DFT results

We ran r²SCAN, with independent particles on hexagonal MnB4 in P6_3/mmc, #194 and found that its Im(ñ) of the film at 365 nm is 1.63 and its film RI at 365 nm is 3.15. When Pb3Th5O4 in P4/mmm is calculated with r²SCAN, with independent particles, the Im(ñ) of the film at 365 nm is 2.17 and the film RI at 365 nm is 2.53. When trigonal Sr3Mg2CdZn3Sb6 in P31m, #157 is calculated with r²SCAN with the gap of HSE06, with independent particles, the Im(ñ) of the film at 365 nm is 2.48 and the film RI at 365 nm is 4.05.